Calculated properties

Task: estimate the PBEsol result for BAl$_{6}$P$_{2}$As$_{5}$ (space group Imm2) (+0.5% (001) biaxial strain).
Answer: volume 20.9 Å³ per atom